| formula | symmetry | system | theory | remark | surface formation energy [J/m²] |
|---|---|---|---|---|---|
| (110) high-pressure uranyl oxide surface | - | - | DFT (r2SCAN) | - | 0.60 |
| rhombohedral HgPbO3 (mercury lead oxide) | R-3 | (11-20) surface plane, 5.8-Å-thick slab | SCAN | doubtful: it includes the strain energy of another functional's geometry | 0.66 |
| trigonal Ni3Au2CuSn6 intermetallic | P-3m1 | (10-10) surface plane, 3.5-Å-thick slab | DFT (PBEsol) | - | 0.97 |
| orthorhombic Fe2CoNi intermetallic | Pmmm | (110) surface plane, 8.1-Å-thick slab | DFT (PBEsol) | - | 2.50 |
| (001) monoclinic Ag2HgSnSe3S surface | Cm | - | r2SCAN+rVV10 | - | 0.34 |
| cubic HoPdBi intermetallic | F-43m | (110) surface plane, top layer HoPdBi, then HoPdBi | DFT (r2SCAN) | - | 1.14 |
| CoPd3 | I4/mmm | (100) surface, 3.8 Å film | DFT (LDA) | doubtful: it includes the strain energy of another functional's geometry | 2.17 |
| Co2TiGa | Fm-3m | (110) surface, ending in Co2TiGa over Co2TiGa | DFT (r2SCAN) | - | 2.30 |